At the HSE06 level, monoclinic CaIn2SnTe4 (space group P2/m, no. 10) shows a calculated band gap of 0.00 eV.

According to r2SCAN, orthorhombic CdCu2S4Si (space group Pmn2_1, no. 31) (+1.5% biaxial strain in the (010) plane, other dimensions held) has an energy relative to the unstrained cell of 4.627 meV/atom and a mean in-plane stress, positive in tension of 2.676 GPa.

According to r2SCAN, Ba3HfTa4O15 (space group Pc) has a shear modulus of 86 GPa and a Young's modulus of 219 GPa.

According to r2SCAN+rVV10, HfSeS (space group P21/m) (at 600 K) has a lattice thermal conductivity of 4.3 W/(m K), an isotopically pure lattice thermal conductivity of 4.3 W/(m K), a lattice thermal conductivity in 100 nm grains of 2.8 W/(m K), a lattice thermal diffusivity of 2.5 mm²/s, an isochoric heat capacity of 1.70 MJ/(m³ K) and a heat capacity weighted anharmonic linewidth percent of frequency of 7.3.